DFT results

Crystal, Symmetry, Functional, Remark, Bulk modulus B [GPa], experiment
ZrBa6O8, Fm-3m, r2SCAN+rVV10, -, 83, -
FeBi2O5, Pmc2_1, r2SCAN+U, -, 67, -
Co5Ni4Cu3, Cm, MACE-MPA-0 (machine-learned potential), -, 176, -
Al3Cu4PtAg2, P3m1, MACE-MPA-0 (machine-learned potential), -, 97, -
SnGaSe2, I4/mcm, r2SCAN+rVV10, -, 40, -
PdAuZn2, P4/mmm, DFT (r2SCAN), -, 148, -
Ga2CoSc6, P-62m, DFT (r2SCAN), -, 77, -
Ir3Ti5, Im-3m, DFT (PBEsol), -, 214, -
Ir3MoZr4, I4/mmm, DFT (r2SCAN), -, 197, -
Al7Ag, Fm-3m, MACE-MPA-0 (machine-learned potential), -, 83, -
ZrLu4N4, C2/m, DFT (r2SCAN), -, 161, -
Th3As4, I-43d, r2SCAN+rVV10, -, 104, -
rubidium hexafluorogermanate, P4/mmm, DFT (r2SCAN), -, 28, -
Ga2Er15Si14, Imm2, r2SCAN+rVV10, -, 100, -
TiTaSi2P2, P4mm, DFT (r2SCAN), -, 163, -
Fe7Te2I10, C2/m, r2SCAN+U+rVV10, -, 18, -
ordered Sn0.25Ge0.125Si0.625, Pm, DFT (r2SCAN), -, 73, -
IrAgSbO6, P-31c, DFT (r2SCAN), -, 88, -
half-Heusler CuMgSb, -, DFT (PBEsol), -, 75, -
CdPb3Se4, R-3m, r2SCAN+rVV10, -, 59, -
Ga3CuPr, I4mm, DFT (r2SCAN), -, 90, -
In4PdRu3, Im-3m, r2SCAN+rVV10, -, 179, -
Pd6CuTe, C2/m, DFT (r2SCAN), -, 160, -
HgAg2GeTe3S, P1, PET-OMAD-S (machine-learned potential), -, 39, -
rock salt tantalum(IV) carbide, Fm-3m, PBE0, -, 355, "bulk modulus = 330 GPa (298 K, isothermal)"
Ni6Nb2Ta5, R-3m, DFT (r2SCAN), -, 226, -
Li6H2ClF3, Cm, SevenNet-0 (machine-learned potential), doubtful: it relaxed to a cell whose proportions differ from the given one's by over 8%, 45, -
CrZnF5, C2/c, r2SCAN+U, -, 63, -
AuRh2Sc2, P4/mbm, DFT (r2SCAN), -, 135, -
Pt6Pd5Mn, Immm, DFT (r2SCAN), -, 217, -
La2CaAs2, P4/mbm, r2SCAN+rVV10, -, 62, -
Bi2ZnHf6, P-62m, SevenNet-0 (machine-learned potential), -, 99, -